Computed values

Mo6IrNi (space group Pm-3) by vdW-DF-cx -> volume of the conventional unit cell (Z = 1) 118.3 Å³
Sc5InN6 (space group P4/mmm) by DFT (r2SCAN) -> cell volume V (12 atoms) 140.2 Å³
rocksalt SnSe by revPBE -> volume of the conventional unit cell 233.4 Å³, number of atoms in the cell 8
Cu4Ge2SeSTe4 (space group Cm) by hybrid DFT (HSE06) -> cell volume 590.7 Å³, number of atoms in the cell 24
SrAu3Zn2 (space group P6/mmm) by SevenNet-0 (machine-learned potential) -> unit cell volume (Z = 1) 124.1 Å³
Hf2S (space group P63/mmc) by PET-OMat-S (machine-learned potential) -> conventional cell volume 116.9 Å³, number of formula units Z 2
AlBN2 (space group Cm) by DFT (LDA) -> cell volume 213.7 Å³, number of atoms in the cell 24
chalcopyrite AgInTe2 by PET-MAD-S 1.6 (machine-learned potential) -> volume of the unit cell 544.8 Å³, number of formula units Z 4
Ni2InBi (space group Pmn21) by PET-OMAD-S (machine-learned potential) -> unit-cell volume 135.7 Å³, number of atoms in the cell 8, volume per atom 16.97 Å³
ReCoB (space group Pnma) by DFT (r2SCAN) -> conventional cell volume (Z = 4) 117.2 Å³, volume per atom 9.770 Å³
Fr2AgScBr2Cl4 (space group I4/mmm) by DFT (r2SCAN) -> cell volume V 618.8 Å³, number of atoms in the cell 20, volume per atom 30.94 Å³
YSi3O (space group P-3m1) by r²SCAN+rVV10 -> unit cell volume 182.8 Å³, number of formula units Z 2, volume per atom 18.28 Å³
wurtzite BeTe by DFT-PBEsol -> volume of the unit cell (Z = 2) 88.34 Å³, volume per atom 22.09 Å³
MoS2 (space group P-62c) by rev-vdW-DF2 -> unit cell volume (Z = 14) 783.7 Å³
InGaPAs (space group P3m1) by PET-OMAD-S+D3(BJ) (machine-learned potential) -> unit cell volume (12 atoms) 280.3 Å³
Pb2SrCaTe4 (space group P2/m) by MACE-MPA-0 (machine-learned potential) -> volume of the conventional unit cell 285.7 Å³, number of formula units Z 1
CdClI (space group P21/m) by r²SCAN+rVV10 -> volume of the conventional unit cell 188.9 Å³, number of atoms in the cell 6, volume per atom 31.49 Å³
Cu3AgIn4Te8 (space group R3m) by DFT-PBEsol -> volume of the conventional unit cell (hexagonal axes) 1455 Å³, number of formula units Z 3, volume per atom 30.31 Å³
Li2ClI (space group P3m1) by DFT-PBEsol -> cell volume V 102.6 Å³, number of formula units Z 1
Li4SO3H4 (space group Pm) by DFT-PBEsol -> unit cell volume 112.8 Å³, number of atoms in the cell 12
Ti2Ga (space group P-62m) by DFT-PBEsol -> unit-cell volume (Z = 2) 96.18 Å³
rutile WO2 (space group P42/mnm) by WC -> cell volume (6 atoms) 65.79 Å³
NaZnN (space group F-43m) by DFT-PBEsol -> volume of the unit cell 146.5 Å³, number of atoms in the cell 12
MnCoFe6Pt2Ni6 (space group Cm) by DFT-PBEsol -> volume of the conventional unit cell 368.4 Å³, number of formula units Z 2
In2GaP2Sb (space group P3m1) by DFT-PBEsol -> unit cell volume 158.9 Å³, number of formula units Z 1
Cs4Ca3PuCl12 (space group Im-3m) by r²SCAN+U -> volume of the unit cell (Z = 2) 1312 Å³
Zn3MgO (space group Pm-3m) by r²SCAN+rVV10 -> unit cell volume (5 atoms) 75.57 Å³
LaYCu2 (space group Fm-3m) by PET-OMat-S (machine-learned potential) -> unit cell volume 363.9 Å³, number of atoms in the cell 16
OsPb (space group P213) by DFT-PBE -> volume of the conventional unit cell 159.3 Å³, number of formula units Z 4
RhIrO4 (space group Pmn21) by MACE-MPA-0 (machine-learned potential) -> conventional cell volume 132.2 Å³, number of atoms in the cell 12
B3 MgTe by DFT-PBEsol -> cell volume V 267.0 Å³, number of formula units Z 4
PdPtGe2S6 (space group Cm) by rev-vdW-DF2 -> cell volume V (Z = 2) 430.3 Å³